Computed values

With PBE0, we obtain for Hf on Si's site next to a vacancy of N in beta-Si3N4 (P63/m) a (+/3+) transition level above the valence band of 0.65 eV, a (0/+) donor level above the valence band of 2.53 eV, a (-/0) acceptor level above the valence band of 3.32 eV, a (2-/-) double acceptor level above the valence band of 5.21 eV and a (3-/2-) triple acceptor level above the valence band of 5.89 eV. Calculations on Zn-site Li in Zn₂GeSiN₄ (I4̄) (site 2c at 0 0.5 0.25) with DD-RSH-CAM (remark: further charges may be stable) yield a (-/0) acceptor level above the valence band of 1.19 eV and a (-/0) acceptor level below the conduction band of 3.40 eV. With HSE06 hybrid DFT, we obtain for the Cd self-interstitial in BeCd₄S₅ (I4̄) (remark: further charges may be stable) a (+/2+) double donor level above the valence band of 2.18 eV, a (+/2+) double donor level below the conduction band of 0.41 eV, a (0/+) donor level above the valence band of 2.35 eV and a (0/+) donor level below the conduction band of 0.24 eV. With r²SCAN with HSE06 band edges, we obtain for interstitial Au in ZnAu2F8 (P21/c) a (+/2+) double donor level above the valence band of 0.77 eV, a (+/2+) double donor level below the conduction band of 3.15 eV, a (0/+) donor level above the valence band of 2.73 eV, a (0/+) donor level below the conduction band of 1.19 eV, a (-/0) acceptor level above the valence band of 3.20 eV and a (-/0) acceptor level below the conduction band of 0.72 eV. With HSE06 hybrid DFT, we obtain for a pair made of O-site S and a Li interstitial in monoclinic hafnium oxide (remark: some electrons of S_O–Li_i(0) may be the host's own; a level of S_O–Li_i may be missing) a (0/+) donor level above the valence band of 5.23 eV and a (0/+) donor level below the conduction band of 0.45 eV. With HSE06 hybrid DFT, we obtain for a missing O atom in TaSnO₃ (C2) (site 4c at 0.05 0.33 0.33) a (+/2+) double donor level above the valence band of 0.06 eV, a (+/2+) double donor level below the conduction band of 0.00 eV, a (0/+) donor level above the valence band of 0.06 eV and a (0/+) donor level below the conduction band of 0.00 eV. With DD-RSH-CAM, we obtain for O-site N in Ca₆K₂Si₄O₁₅ (P2/c) (site 2e at 0 0.26 0.25) a (-/0) acceptor level above the valence band of 3.79 eV and a (-/0) acceptor level below the conduction band of 4.96 eV. With PBE0, we obtain for a pair made of a B antisite on the N site and a H interstitial in hexagonal boron nitride a (0/+) donor level above the valence band of 1.29 eV and a (-/0) acceptor level above the valence band of 3.17 eV. With HSE06 hybrid DFT, we obtain for a missing B atom in bismuth orthoborate (P2₁/c) a (+/2+) double donor level above the valence band of 0.71 eV, a (+/2+) double donor level below the conduction band of 3.72 eV, a (-/+) transition level above the valence band of 1.37 eV, a (-/+) transition level below the conduction band of 3.06 eV, a (3-/-) transition level above the valence band of 1.52 eV and a (3-/-) transition level below the conduction band of 2.91 eV. With HSE06 hybrid DFT, we obtain for a H interstitial in K2NiF4-type barium orthostannate a (-/+) transition level above the valence band of 3.49 eV and a (-/+) transition level below the conduction band of 0.88 eV. With HSE06 hybrid DFT, we obtain for a missing O atom in gamma-Ta₂Ba₄O₉ (P6₃/m) (remark: further charges may be stable; From another starting structure this defect rearranged the whole cell, so a lower form exists, its energies are upper limits, and its levels may be wrong) a (+/2+) double donor level above the valence band of 3.22 eV, a (+/2+) double donor level below the conduction band of 2.37 eV, a (0/+) donor level above the valence band of 3.77 eV, a (0/+) donor level below the conduction band of 1.82 eV, a (-/0) acceptor level above the valence band of 5.33 eV and a (-/0) acceptor level below the conduction band of 0.26 eV. With r²SCAN+rVV10 with HSE06 band edges, we obtain for As-site C in Sr₃Ba₂As₄ (P2₁/c) (site 4e at 0.0 0.11 0.61) a (0/+) donor level above the valence band of 0.57 eV, a (0/+) donor level below the conduction band of 0.72 eV, a (-/0) acceptor level above the valence band of 0.97 eV and a (-/0) acceptor level below the conduction band of 0.32 eV. Calculations on a missing S atom in Ga₅As₃S₃ (Pmm2) (site 1b at 0 0.5 0.8) with DD-RSH-CAM yield a (-/0) acceptor level above the valence band of 1.82 eV and a (-/0) acceptor level below the conduction band of 0.15 eV. With DD-RSH-CAM, we obtain for Se vacancy in Ba2TeSe2 (I4/mmm) a (0/2+) transition level above the valence band of 0.42 eV and a (0/2+) transition level below the conduction band of 1.84 eV. With r2SCAN meta-GGA, we obtain for a pair made of O-site N and a missing O atom in tetragonal rutile tin dioxide (remark: at or just beyond a band edge in HSE06) a (-/+) transition level above the valence band of 2.05 eV. With HSE06 hybrid DFT, we obtain for a Se antisite on the Zn site in zinc gallium selenide (P4̄2m) a (+/2+) double donor level above the valence band of 0.37 eV, a (+/2+) double donor level below the conduction band of 1.80 eV, a (0/+) donor level above the valence band of 0.68 eV, a (0/+) donor level below the conduction band of 1.50 eV, a (-/0) acceptor level above the valence band of 1.78 eV and a (-/0) acceptor level below the conduction band of 0.40 eV. With HSE06 hybrid DFT, we obtain for Ca vacancy in CaGa2Se4 (I422) (remark: further charges may be stable) a (2-/0) transition level above the valence band of 0.69 eV and a (2-/0) transition level below the conduction band of 1.94 eV. Calculations on a pair made of Ge-site P and a missing O atom in quartz-type germanium dioxide with PBE0 (remark: P_Ge–v_O(+3) has rearranged away from the named sites; P_Ge–v_O(+3) may not be converged) yield a (+/3+) transition level above the valence band of 2.94 eV. Calculations on Ge on Cu's site in SrCu2GeSe4 (Ama2) with HSE06 hybrid DFT (remark: further charges may be stable) yield a (0/+) donor level above the valence band of 1.65 eV and a (0/+) donor level below the conduction band of 0.05 eV. With DD-RSH-CAM, we obtain for a substitutional Al impurity in open-framework silicon (Si24) (site 8f at 0 0.43 0.16) a (-/0) acceptor level above the valence band of 0.03 eV and a (-/0) acceptor level below the conduction band of 0.97 eV. Experimentally, Si (Fd-3m) has a defect level above the valence band of 0.069 eV (for Al, acceptor, optical ionization). With HSE06 hybrid DFT, we obtain for Zn-site Fe in stannite copper zinc silicon sulfide (I4̄2m) a (-/0) acceptor level above the valence band of 2.21 eV and a (-/0) acceptor level below the conduction band of 0.33 eV. With r²SCAN with HSE06 band edges, we obtain for O-site Cl in PdCa₂O₄ (Pbam) (site 4g at 0.21 0.05 0) a (0/+) donor level above the valence band of 1.48 eV, a (0/+) donor level below the conduction band of 0.96 eV, a (-/0) acceptor level above the valence band of 2.41 eV and a (-/0) acceptor level below the conduction band of 0.03 eV. With r²SCAN with HSE06 band edges, we obtain for P-site C in SnIn₂ZnP₄ (I4̄2m) a (-/0) acceptor level above the valence band of 0.03 eV and a (-/0) acceptor level below the conduction band of 1.42 eV. Calculations on a Ni interstitial in wurtzite aluminum nitride with DD-RSH-CAM yield a (+/2+) double donor level above the valence band of 3.31 eV, a (+/2+) double donor level below the conduction band of 3.16 eV, a (0/+) donor level above the valence band of 5.02 eV, a (0/+) donor level below the conduction band of 1.45 eV, a (-/0) acceptor level above the valence band of 6.44 eV and a (-/0) acceptor level below the conduction band of 0.03 eV.